Simulation summary

compound & space group & method & remark & net magnetic moment [μB/formula unit] \\
\hline
Ni₄SbSm & Cmmm & r2SCAN meta-GGA & 4f moments left out; the magnetic order is undecided & 0.47 \\
MgAl4SiP6 & C222 & r2SCAN meta-GGA & - & 0.00 \\
EuLi₁₂Mg₁₆ & I4̄3m & PBE+U & another spin order may be lower & 7.63 \\
LaMo₂O₈Rb₃ & P2₁ & r2SCAN+U & the magnetic order is undecided & 1.00 \\
H₄MnNi & P4/mmm & optB86b-vdW & doubtful: a reported test of magnetic order or of stability may not show what is said of it; another spin order may be lower & 2.60 \\
Sr3LaFe4Zn4As8 & P4mm & r2SCAN meta-GGA & - & 0.00 \\
Ga₃Rh₄Ta & I4/mmm & r2SCAN meta-GGA & - & 0.00 \\
K3Bi4Se8 & R-3m & r2SCAN+rVV10 & - & 0.00 \\
Fe13Si3 & Pm-3m & r2SCAN meta-GGA & - & 31.14 \\
Ge₂Li₂Mg₃Se₈ & P4̄ & r2SCAN meta-GGA & - & 0.00 \\
La₄PZn₅ & Cmcm & r2SCAN meta-GGA & the magnetic order is undecided & 1.31 \\
Na₂O₆PuTl₃ & C2/m & r2SCAN meta-GGA & - & 0.00 \\
CsTa₈Te₁₂ & P1̄ & vdW-DF-cx & - & 0.00 \\
MgWO₄·H₂O & P1̄ & r2SCAN meta-GGA & - & 0.00 \\
Fe5Mn3 & I4/mmm & DFT (PBEsol) & another spin order may be lower & 12.99 \\
AgAlCdTe₃ & Cc & r2SCAN meta-GGA & - & 0.00 \\